Computed values

Compound & Symmetry & Theory & Result \\
\hline
InCu$_3$Y$_4$ & Pmm2 & r2SCAN & 5p orbital population per In atom (occupied states) 2.6; occupied In 5p band center relative to the Fermi level -1.88 eV \\
Ga$_5$Co$_6$V & Cmmm & r2SCAN & 3d orbital population per V atom (occupied states) 3.9; occupied V 3d band center relative to the Fermi level -2.75 eV; 3d orbital population per Co atom (occupied states) 7.9; occupied Co 3d band center relative to the Fermi level -2.23 eV; 4s orbital population per Ga atom (occupied states) 1.1; occupied Ga 4s band center relative to the Fermi level -7.94 eV \\
Ni$_2$Mn$_3$FeP$_6$O$_{24}$ & P1 & r2SCAN+U & 3d orbital population per Ni atom (occupied states) 8.2; occupied Ni 3d band center relative to the valence band maximum -3.63 eV; 3d orbital population per Mn atom (occupied states) 4.8; occupied Mn 3d band center relative to the valence band maximum -4.76 eV; 3d orbital population per Fe atom (occupied states) 5.6; occupied Fe 3d band center relative to the valence band maximum -6.44 eV \\
C16H16ClNO2S2 & Pc & r2SCAN+rVV10 & 2p orbital population per N atom (occupied states) 3.1; occupied N 2p band center relative to the valence band maximum -5.23 eV; 3p orbital population per S atom (occupied states) 4.1; occupied S 3p band center relative to the valence band maximum -2.08 eV; 3p orbital population per Cl atom (occupied states) 5.0; occupied Cl 3p band center relative to the valence band maximum -3.81 eV \\
Sr3MnN4 & P1 & r2SCAN & 3d orbital population per Mn atom (occupied states) 5.0; occupied Mn 3d band center relative to the Fermi level -4.48 eV; 2p orbital population per N atom (occupied states) 4.4; occupied N 2p band center relative to the Fermi level -3.08 eV \\
L12 InAg$_3$ & - & r2SCAN & 4d orbital population per Ag atom (occupied states) 9.8; occupied Ag 4d band center relative to the Fermi level -5.12 eV; 5s orbital population per In atom (occupied states) 1.4; occupied In 5s band center relative to the Fermi level -5.97 eV; 5p orbital population per In atom (occupied states) 2.5; occupied In 5p band center relative to the Fermi level -3.36 eV \\
Nb$_3$LaO$_9$ & C2/m & r2SCAN & 2p orbital population per O atom (occupied states) 4.8; occupied O 2p band center relative to the valence band maximum -2.38 eV \\
Al$_2$Co$_3$Si & P4/mmm & r2SCAN & 3d orbital population per Co atom (occupied states) 8.1; occupied Co 3d band center relative to the Fermi level -2.17 eV; 3p orbital population per Al atom (occupied states) 2.3; occupied Al 3p band center relative to the Fermi level -4.58 eV; 3p orbital population per Si atom (occupied states) 2.9; occupied Si 3p band center relative to the Fermi level -5.45 eV \\
C14 Co$_2$Nb & P6$_3$/mmc & r2SCAN & 4d orbital population per Nb atom (occupied states) 4.4; occupied Nb 4d band center relative to the Fermi level -2.22 eV; 3d orbital population per Co atom (occupied states) 7.7; occupied Co 3d band center relative to the Fermi level -2.78 eV \\
La2RhZn & P2/m & r2SCAN & 3d orbital population per Zn atom (occupied states) 9.9; occupied Zn 3d band center relative to the Fermi level -7.24 eV \\
AlVGe & P4/nmm & r2SCAN & 4p orbital population per Ge atom (occupied states) 3.1; occupied Ge 4p band center relative to the Fermi level -4.20 eV \\
Ga$_3$Mg$_3$Sc$_2$ & Pm & r2SCAN & 3d orbital population per Sc atom (occupied states) 2.1; occupied Sc 3d band center relative to the Fermi level -1.66 eV; 4s orbital population per Ga atom (occupied states) 1.4; occupied Ga 4s band center relative to the Fermi level -6.44 eV; 4p orbital population per Ga atom (occupied states) 2.9; occupied Ga 4p band center relative to the Fermi level -2.61 eV \\
PaGaF$_6$ & Fm$\bar{3}$m & r2SCAN & 4s orbital population per Ga atom (occupied states) 1.9; occupied Ga 4s band center relative to the valence band maximum -1.03 eV; 4p orbital population per Ga atom (occupied states) 0.3; occupied Ga 4p band center relative to the valence band maximum -4.24 eV; 6d orbital population per Pa atom (occupied states) 1.3; occupied Pa 6d band center relative to the valence band maximum -4.44 eV \\
Ag$_{10}$YSr & Pmmm & r2SCAN & 4d orbital population per Y atom (occupied states) 2.0; occupied Y 4d band center relative to the Fermi level -2.21 eV; 4d orbital population per Ag atom (occupied states) 9.9; occupied Ag 4d band center relative to the Fermi level -4.93 eV \\
C$_{12}$H$_{12}$N$_2$O$_5$ & P$\bar{1}$ & r2SCAN+rVV10 & 2p orbital population per N atom (occupied states) 2.7; occupied N 2p band center relative to the valence band maximum -6.17 eV \\
InPtTi$_4$ & C2/m & r2SCAN & 5p orbital population per In atom (occupied states) 2.7; occupied In 5p band center relative to the Fermi level -2.82 eV \\
Ba$_3$H$_5$Br & Cmcm & r2SCAN & 5p orbital population per Ba atom (occupied states) 6.0; occupied Ba 5p band center relative to the valence band maximum -12.05 eV; 1s orbital population per H atom (occupied states) 1.6; occupied H 1s band center relative to the valence band maximum -1.27 eV; 4p orbital population per Br atom (occupied states) 5.8; occupied Br 4p band center relative to the valence band maximum -3.18 eV \\
GaSr$_2$SbTe$_5$ & Cmc2$_1$ & r2SCAN+rVV10 & 4s orbital population per Ga atom (occupied states) 1.2; occupied Ga 4s band center relative to the valence band maximum -7.00 eV; 4p orbital population per Ga atom (occupied states) 1.9; 5s orbital population per Sb atom (occupied states) 1.9; occupied Sb 5s band center relative to the valence band maximum -8.62 eV; 5p orbital population per Sb atom (occupied states) 2.6 \\
TlAsI$_4$ & C2/c & r2SCAN+rVV10 & 6s orbital population per Tl atom (occupied states) 2.0; occupied Tl 6s band center relative to the valence band maximum -4.15 eV; 6p orbital population per Tl atom (occupied states) 0.9; 4s orbital population per As atom (occupied states) 2.0; occupied As 4s band center relative to the valence band maximum -10.13 eV; 4p orbital population per As atom (occupied states) 2.7 \\
L12 AuPd$_3$ & Pm$\bar{3}$m & r2SCAN & 4d orbital population per Pd atom (occupied states) 9.3; occupied Pd 4d band center relative to the Fermi level -2.25 eV; 5d orbital population per Au atom (occupied states) 9.7; occupied Au 5d band center relative to the Fermi level -3.91 eV \\
Sn$_3$Au$_6$Ba$_2$ & P$\bar{6}$2m & r2SCAN & 5p orbital population per Sn atom (occupied states) 3.2; occupied Sn 5p band center relative to the Fermi level -2.98 eV \\
Li2Ce2Ge3 & Cmcm & r2SCAN & 4p orbital population per Ge atom (occupied states) 3.1; occupied Ge 4p band center relative to the Fermi level -2.15 eV \\
TaCe$_3$O$_6$Br$_3$ & P6$_3$/m & r2SCAN+U & 2p orbital population per O atom (occupied states) 4.8; occupied O 2p band center relative to the Fermi level -3.61 eV; 4p orbital population per Br atom (occupied states) 5.3; occupied Br 4p band center relative to the Fermi level -2.60 eV \\
PtSrGeSi & Cmcm & r2SCAN & 5d orbital population per Pt atom (occupied states) 9.0; occupied Pt 5d band center relative to the Fermi level -4.26 eV; 4s orbital population per Ge atom (occupied states) 1.5; occupied Ge 4s band center relative to the Fermi level -8.66 eV; 4p orbital population per Ge atom (occupied states) 3.2; occupied Ge 4p band center relative to the Fermi level -2.74 eV \\